Formula	Space group	System	Functional	Result
SrCoSi	P4/nmm	-	BEEF-vdW	V/N 23.1 Å³/atom
calcite-type ScBO₃	-	F substitutional on O	r2SCAN with HSE06 band edges	zero-phonon transition energy for hole capture by the q = 0 defect 5.32 eV; relaxation energy E_rel (hole capture, initial charge 0) 1.07 eV; mean phonon energy ħω for hole capture at q = 0 85 meV; lower bound on the HR factor for hole capture at charge 0 12.6; crossing-point barrier for nonradiative multiphonon hole capture by the center in charge state 0 4.20 eV; peak emission energy Eem for hole capture at charge 0 (if radiative) 4.25 eV